DFT results

PBEsol+DMFT gives HfTiCN (space group Pmm2, no. 25) (remark: doubtful: differences from other cells or methods may come from unequal k-meshes, smearings or other settings) a ratio of the quasiparticle effective mass to the band mass of 1.118.